Hf2AgCuK2S6 in Amm2
functional: r²SCAN
conventional cell volume (Z = 2): 527.9 Å³